[HSE06] CaGd4ON4 (space group I4/m), temperature: 300: Γ_4ph/Γ_total of heat-carrying modes (300 K, BTE, HSE06) = 10.6 %, HSE06 BTE mean free path Λ50 at 50% thermal conductivity accumulation at room temperature = 45.3 nm